Simulation summary

Formula	Space group	Functional	Remark	Result
WMoTe2Se2	P3m1	r2SCAN+rVV10	-	density-of-states mass of conduction electrons 1.3 m₀; 300 K effective density of conduction-band states N_C 3.5e+19 cm⁻³; splitting between the lowest and second-lowest conduction bands 0.24 eV; hole eff. mass 0.91 m₀; hole DOS effective mass 1.4 m₀; hole effective density of states (Nv) at 300 K 4.3e+19 cm⁻³
Nb5C2N3	P-6m2	optB86b-vdW	-	volume per atom 11.2 Å³ per atom
Sr10Al2ClF25	Fd-3m	r2SCAN	-	closest Al–F contact distance 1.78 Å; closest Sr–F contact distance 2.42 Å; closest Sr–Cl contact distance 3.19 Å
MgAs2	I4122	r2SCAN shifted to the HSE06 gap	-	zero-frequency electronic refractive index 3.11; high-frequency dielectric constant ε_∞ 9.68; index of refraction at 589 nm 3.67; optical birefringence (λ → ∞) 0.047; birefringence Δn at 589 nm 0.073; photon energy at which the direct absorption coefficient reaches 1 μm⁻¹ 1.77 eV
Pb4MgTi2WO12	I4/mmm	r2SCAN	-	number of electrons in occupied 6s states per Pb atom 1.9; barycentre of the filled part of the Pb 6s band referenced to the valence band edge E_v -5.70 eV; number of electrons in occupied 6p states per Pb atom 0.8; barycentre of the filled part of the Pb 6p band referenced to the valence band edge E_v -3.43 eV; number of electrons in occupied 3d states per Ti atom 2.0; barycentre of the filled part of the Ti 3d band referenced to the valence band edge E_v -3.41 eV
PrPd2Al	Pnma	r2SCAN	-	ΔH_f -0.89 eV/atom
germanium monoarsenide	R3m	r2SCAN+rVV10	-	vib. free energy (50 K) 32 meV/atom; vib. free energy (100 K) 28 meV/atom; vib. free energy (200 K) 8 meV/atom; vib. free energy (298 K) -22 meV/atom; vib. free energy (600 K) -158 meV/atom; vib. free energy (1000 K) -396 meV/atom
MnP-type rhodium monosilicide	-	r2SCAN with spin–orbit coupling	The undoped crystal's own electrons and holes change the coefficient by 10 μV/K or more up to 10²¹ per cm³ at 300 K, up to 10²¹ at 600 K and up to 10²¹ at 900 K, and the second set's often at heavier doping and lower temperature too. Those values, of which some even have their sign reversed, hang on the overlap, and on giving electrons and holes the same relaxation time. HSE06 gives these bands no gap	undoped Seebeck coefficient at 300 K -16 μV/K; undoped Seebeck coefficient at 600 K -20 μV/K; undoped Seebeck coefficient at 900 K -20 μV/K